DFT results

r²SCAN+rVV10 run on lead dihydride (space group No. 129) finished: average volume per atom = 20.0 A^3/atom
r2SCAN meta-GGA run on CaCo2P2 (space group I4/mmm) finished: average volume per atom = 14.1 A^3/atom
r2SCAN meta-GGA run on Ti3PdPtIn3 intermetallic (space group No. 174) finished: plasma energy = 2.91 eV, root mean square (RMS) electron velocity on the Fermi surface = 3.92 ×10⁵ m/s, product of resistivity and mean free path = 24.8 ×10⁻¹⁶ Ω m², minimum plasma frequency = 1.87 eV, maximum plasma energy ħω_p = 4.30 eV, ρλ along the most favorable axis = 12.3 ×10⁻¹⁶ Ω m²
r2SCAN meta-GGA run on CsReOF6 (space group P21/c) finished: high-frequency relative permittivity = 2.34, ε_0 − ε_∞ = 3.74, real part of the refractive index = 1.53, n_max − n_min = 0.007, sub-bandgap reflectance = 0.044, α_e = 11.3 Å³ per formula unit
r2SCAN meta-GGA run on ZrFeCo4 (space group F-43m) finished: log-log slope of magnetic moment versus volume = 0.74, K = 183 GPa
r2SCAN meta-GGA run on zinc diarsenide (space group No. 98) (remark: without LO-TO splitting) finished: highest-frequency Γ mode without LO–TO splitting = 266 cm^-1
HSE06 hybrid DFT run on holmium oxyfluoride (space group No. 166), mobile electrons finished: S (900 K, doping 1e+18 cm⁻³) = -755 μV K⁻¹, S (900 K, doping 1e+19 cm⁻³) = -556 μV K⁻¹, S (900 K, doping 1e+20 cm⁻³) = -358 μV K⁻¹, S (900 K, doping 1e+21 cm⁻³) = -162 μV K⁻¹
r2SCAN meta-GGA run on Rb2O2 (space group Immm) finished: O quadrupolar coupling magnitude = 18.4 MHz, highest O NQR frequency = 5.52 MHz
r²SCAN+U run on strontium copper oxychloride (space group No. 139) finished: chlorine electric field gradient (V_zz) = 0.25 ×10²¹ V/m², η of the EFG at Cl = 0.00, Cl quadrupolar coupling magnitude = 0.484 MHz, highest Cl NQR frequency = 0.242 MHz
r²SCAN+rVV10 run on WO3 (010) covered by Co (0001) (remark: this method failed a lab check: a work of adhesion's change between two substrates) finished: interfacial work of separation = 1.00 J/m2, W_adh (upper limit 2 × metal surface energy) = 1.00 J/m2, contact angle = 127 deg
Stillinger-Weber (force field) run on Cd2Zn2SeTe3 (space group P-4m2) finished: bulk modulus K = 52 GPa
r2SCAN meta-GGA run on Mn3Rh intermetallic (space group No. 71) finished: 3d orbital population per Mn atom (occupied states) = 5.5, centroid of the occupied Mn 3d PDOS (E_F = 0) = -3.46 eV, 4d orbital population per Rh atom (occupied states) = 8.5, centroid of the occupied Rh 4d PDOS (E_F = 0) = -2.90 eV
GW (G0W0 from r²SCAN) run on BaZnAsF (space group P4/nmm) finished: Z_VBM = 0.78, quasiparticle weight at the conduction band minimum = 0.80, theoretical E_g^SOC = 1.22 eV, theoretical spin-orbit-corrected direct band-gap energy = 1.22 eV
r2SCAN meta-GGA run on vanadium gallium carbide (V3Ga2C) (space group No. 213) finished: elastic shear modulus = 125 GPa, Young's modulus E = 311 GPa, Poisson's ratio = 0.25, ρ_calc = 7.02 g/cm³, K = 206 GPa, universal anisotropy = 0.03
MS0 run on aluminum monoxycarbide (space group No. 166) finished: effective mass of electrons = 0.30 m_e
DFT (PBEsol) run on rubidium oxide (Rb4O) (space group No. 55) finished: resistivity of a square wire of width 8 nm at 300 K = 34.4 μΩ·cm
r²SCAN+rVV10 run on IrBi4 (space group R-3m), 193Ir Mössbauer spectrum finished: average isomer shift relative to Ir metal = -0.62 mm/s
r2SCAN meta-GGA run on barium ruthenium oxide (Ba7Ru8O24) (space group No. 221) finished: ρ_calc = 7.03 g/cm³, energy above the convex hull of competing phases = 59 meV atom⁻¹, atomization energy per atom = 5.31 eV atom⁻¹, DOS at E_F = 0.16 per eV per atom
HSE06 hybrid DFT run on gallium vanadium oxide (GaVO3) (space group No. 194) finished: theoretical direct gap E_g^dir = 2.91 eV
r²SCAN+rVV10 with HSE06 band edges run on CuGa3As2Te2 (space group No. 115), As-site O finished: transition level ε(1−/1+) measured from the VBM = 0.26 eV, transition level ε(1−/1+) measured down from the CBM = 0.67 eV
r2SCAN meta-GGA run on HfTi4Bi4 (space group I4/m), (310) surface finished: surface energy γ = 0.61 J/m2
HSE06 hybrid DFT run on amorphous Si-N-O (40 at.% N and 20 at.% O, balance Si), Si-site Hf, mean value for the sites sampled (remark: this method failed its lab check in oxides; a learned potential made the glass) finished: transition level ε(1−/0) measured from the VBM = 3.87 eV, transition level ε(1−/0) measured down from the CBM = 0.82 eV
r²SCAN shifted to the HSE06 gap + spin-orbit coupling run on Li6Po2Se (space group I4/mmm) finished: long-wavelength refractive index = 2.28, high-frequency relative permittivity = 5.18, refractive index at 589 nm = 2.47, static electronic birefringence = 0.026, double refraction for 589 nm light = 0.034, photon energy hν at the 1 per micron onset of direct absorption = 2.37 eV
r2SCAN meta-GGA run on francium zinc hydride (FrZnH3) (space group No. 14) finished: electron density-of-states effective mass = 1.5 m_e, conduction band effective density of states N_c at 300 K = 4.6e+19 cm^-3, E_CB2 − E_CB1 = 0.19 eV, hole mass = 1.6 m_e, m*_DOS,h = 2.6 m_e, effective density of states at the valence band edge at 300 K = 1.1e+20 cm^-3